First-principles data

- SiAs2Se7 in P2/c: r2SCAN+rVV10 net moment 0.00 μB/formula unit
- SrFe6Sb in P-6m2: r2SCAN meta-GGA total magnetic moment per formula unit 16.71 μB
- Fe1 Sn5 in #140: r2SCAN meta-GGA (remark: another spin order may be lower) net moment 2.38 μB/formula unit
- Co1 La1 in #194: DFT (PBEsol) (remark: doubtful; other calculations of this phase find no net moment) magnetic moment 0.53 μB per formula unit
- rhombohedral perovskite HgTiO<sub>3</sub> in #161: r2SCAN+rVV10 total magnetic moment 0.00 μB per formula unit
- Ba4 Fe1 Nb1 O8 in #14: HSE06 hybrid DFT (remark: the magnetic order is undecided) net moment per formula unit 0.00 μB
- Mg1 O5 Zn4 in #82: r2SCAN meta-GGA magnetic moment 0.00 μB/formula unit
- TiNi3-type ThPd3 in P63/mmc: r2SCAN meta-GGA magnetic moment per formula unit 0.00 μB
- B2 H6 Sr1 in #160: r2SCAN+rVV10 net magnetic moment 0.00 μB per formula unit
- Mn5 O12 Ti1 in #12: HSE06 hybrid DFT net moment per formula unit 0.00 μB
- MgCoO2 in I-42d: r2SCAN+U magnetic moment 0.00 μB per formula unit
- S5 Se1 W3 in #12: HSE06+D3 total magnetic moment per formula unit 0.00 μB
- Cd1 Fe1 Ge2 O6 in #15: DFT (PBEsol) (remark: another spin order may be lower) net magnetic moment 4.11 μB per formula unit
- Ce1 Ni1 Si2 in #63: r2SCAN meta-GGA total magnetic moment 0.00 μB/formula unit
- Bi4 Br9 Ca12 K3 Se3 in #155: r2SCAN meta-GGA magnetic moment 0.00 μB per formula unit
- Ga1 La1 Si1 in #109: r2SCAN meta-GGA total spin moment 0.00 μB/formula unit
- rhombohedral GaV<sub>4</sub>S<sub>8</sub>: DFT (PBE) magnetic moment 0.00 μB per formula unit
- Pt2Sc2O7 in Fd-3m: r2SCAN meta-GGA total magnetic moment 0.00 μB per formula unit
- Ag2 Be1 S4 Sn1 in #121: r2SCAN+rVV10 total spin moment 0.00 μB per formula unit
- Bi2 Pb3 Po2 S4 in #166: r2SCAN+rVV10 net moment 0.00 μB/formula unit
- Cs4 Pb3 Sn1 in #218: r2SCAN meta-GGA magnetic moment per formula unit 0.00 μB
- C1 Fe1 N2 in #194: r2SCAN meta-GGA (remark: not the ground state) total spin moment 4.0 μB/formula unit
- I1 Te4 in #166: rev-vdW-DF2 net moment 0.00 μB/formula unit
- C1 Cd1 Mn1 Sc2 in #123: r2SCAN meta-GGA magnetic moment per formula unit 0.00 μB